Computed values

tetradymite-type Sb2Te2Se [R-3m, no. 166] by r²SCAN+rVV10 -> specific heat at 300 K 0.215 J/(g K)
arsenopyrite-type RuSbS by r2SCAN meta-GGA -> specific heat at 300 K 0.265 J/(g K)
marcasite-type RuSb2 [Pnnm] by r2SCAN meta-GGA -> specific heat at 300 K 0.208 J/(g K)
SiB3 (triboron silicide) [Imma, no. 74] by r2SCAN meta-GGA -> specific heat at 300 K 0.881 J/(g K)